Task: estimate the r2SCAN+SOC result for ordered Ga2Se0.5S0.5Te2 [P1] (remark: doubtful: it includes the strain energy of another functional's geometry).
Answer: mixing energy relative to Ga2SeTe2 and Ga2STe2 in the Cc structure 0.591 meV per atom